First-principles data

## tantalum niobium silicide Ta5Nb3Si6 [Amm2, orthorhombic]
r2SCAN results
volume of the unit cell: 446.7 Å³
number of atoms in the cell: 28
volume per atom: 15.96 Å³

## Mn2Pd6Cu intermetallic [P42/mnm, tetragonal]
r2SCAN results
volume of the unit cell (Z = 2): 261.0 Å³

## Ti4FeIr2Ni intermetallic [R-3m, rhombohedral]
PBEsol results
volume of the unit cell (hexagonal axes, Z = 3): 331.0 Å³

## vanadium gold nitride V2Au3N [P-3m1, trigonal]
PBEsol results
volume of the unit cell (Z = 1): 81.90 Å³

## NiAs-type AuSn
PW91 results
volume of the unit cell (Z = 2): 96.00 Å³

## CoCu intermetallic [R-3m, rhombohedral]
MEAM (force field) results
volume of the unit cell (hexagonal axes, 6 atoms): 69.64 Å³
volume per atom: 11.61 Å³

## La5AlO9 [P3m1]
rSCAN results
volume of the unit cell (Z = 1): 227.8 Å³

## scandium hafnium aluminum nitride Sc2HfAlN [P4/mmm, tetragonal]
r2SCAN results
volume of the unit cell (5 atoms): 84.52 Å³

## Al(OH)2F·2H2O [Imm2, orthorhombic]
r2SCAN+rVV10 results
volume of the unit cell: 178.8 Å³
number of formula units Z: 2
volume per atom: 7.450 Å³

## chalcopyrite BeSiAs2 [I-42d, tetragonal]
r2SCAN results
volume of the unit cell: 303.4 Å³
number of atoms in the cell: 16

## NaAlSi3As2 [R3m, rhombohedral]
r2SCAN results
volume of the unit cell (hexagonal axes): 479.9 Å³
number of formula units Z: 3

## La2CuVS6 [Fm-3m]
PBEsol results
volume of the unit cell: 771.7 Å³
number of atoms in the cell: 40

## Ni3Ga intermetallic [Pm-3m, cubic]
PBEsol results
volume of the unit cell: 43.90 Å³
number of formula units Z: 1

## H4SnNI3 [R3, rhombohedral]
GAM results
volume of the unit cell (hexagonal axes): 821.1 Å³
number of atoms in the cell: 27
volume per atom: 30.41 Å³

## indium scandium aluminum oxide In2ScAlO6 [P-6m2, hexagonal]
AM05 results
volume of the unit cell (10 atoms): 120.5 Å³

## Sc4SbTeSe2 [P2/m, monoclinic]
LDA results
volume of the unit cell (Z = 1): 170.5 Å³
volume per atom: 21.32 Å³